{"compound": "CdMgO2", "space_group": "Cm", "system": "Cd-site vacancy (VCd), Wyck. 2a, frac. coords. 0.51 0 0.51, most defect-favoring growth limit", "method": "r²SCAN with HSE06 band edges", "formation energy with the Fermi level at midgap [eV]": 3.95}
{"compound": "ZnCa5O6", "space_group": "C2/m", "system": "Li-for-Zn substitution (LiZn), at the defect's most favorable μ limit", "method": "r²SCAN with HSE06 band edges", "remark": "further charges may be stable", "formation energy with the Fermi level at midgap [eV]": -0.62}
{"compound": "Cu3POSe3", "space_group": "Cm", "system": "Cu vacancy, site 4b at 0.17 0.28 0.59, in the growth that favours it most", "method": "r²SCAN with HSE06 band edges", "formation energy with the Fermi level at midgap [eV]": -0.55}
{"compound": "huntite CaMg3C4O12", "system": "Ca-site vacancy (VCa), at the defect's most favorable μ limit", "method": "r²SCAN with HSE06 band edges", "remark": "further charges may be stable", "formation energy with the Fermi level at midgap [eV]": -0.18}